Calculated properties

| crystal | space group | theory | remark | result |
|---|---|---|---|---|
| Au3CuGa2 | Pmmn | PET-MAD-S 1.6 (machine-learned potential) | - | volume of the conventional unit cell (Z = 2) 196.1 Å³; volume per atom 16.34 Å³ |
| β-ZrPt | - | EAM (force field) | - | volume of the conventional unit cell (Z = 1) 39.44 Å³ |
| W$_2$Ta$_5$ | R$\bar{3}$m | r2SCAN | - | volume of the conventional unit cell (hexagonal axes, Z = 3) 363.9 Å³ |
| Al$_3$Pd$_7$ | C2/m | MEAM (force field) | - | volume of the conventional unit cell 275.8 Å³; number of atoms in the cell 20 |
| AlMgLiH$_6$ | P2$_1$ | r2SCAN | - | volume of the conventional unit cell (18 atoms) 160.4 Å³ |
| CrRbCs$_2$F$_6$ | Fm$\bar{3}$m | LDA+U | - | volume of the conventional unit cell 711.5 Å³; number of formula units Z 4; volume per atom 17.79 Å³ |
| Pt$_3$LaGe | I4mm | r2SCAN | - | volume of the conventional unit cell 192.3 Å³; number of atoms in the cell 10 |
| CdZn3Te4 | P-43m | r2SCAN | - | volume of the conventional unit cell 241.3 Å³; number of atoms in the cell 8 |
| SrCuGe3 | I4mm | HSE06 | - | volume of the conventional unit cell (10 atoms) 201.7 Å³ |
| BiLaO$_3$ | P$\bar{3}$m1 | r2SCAN | - | volume of the conventional unit cell 158.7 Å³; number of formula units Z 2 |
| PuO(PO4) | Pnma | r²SCAN+U | - | volume of the conventional unit cell (Z = 4) 406.0 Å³; volume per atom 14.50 Å³ |
| WReO6 | P4/mmm | LDA | doubtful | volume of the conventional unit cell (8 atoms) 107.2 Å³ |